DFT results

GePd8Si3 (I4mm, No. 107); PET-OMat-S (machine-learned potential); energy of formation -0.59 eV per atom
BiCaO6PZn (Pnma, No. 62); DFT-r2SCAN; energy of formation -2.31 eV per atom
LiO8V3 (P2_1/m, No. 11); LAK; energy of formation -2.54 eV per atom
Fe2K9S7 (P2_13, No. 198); r²SCAN+rVV10; energy of formation -1.23 eV per atom
Ba7O32Ru8 (P1, No. 1); r²SCAN+U; energy of formation -1.55 eV per atom
HgSe3TeZn3 (R3m, No. 160); r²SCAN+rVV10; energy of formation -0.59 eV per atom
Sr2IrCuC (P4/mmm); MACE-MPA-0 (machine-learned potential); energy of formation -0.11 eV per atom
Ag2Na4PSb (Amm2, No. 38); DFT-r2SCAN; energy of formation -0.43 eV per atom
FRhS (P3m1, No. 156); r²SCAN+rVV10; energy of formation -1.22 eV per atom
Ba3NpO9Ti2 (P-3m1, No. 164); DFT-r2SCAN; energy of formation -3.40 eV per atom
As3Ba2Pt7Sc (I-4m2, No. 119); DFT-r2SCAN; energy of formation -0.95 eV per atom
Sc4AsSe4 (I4/m); WC (remark: doubtful: it includes the strain energy of another functional's geometry); energy of formation -1.62 eV per atom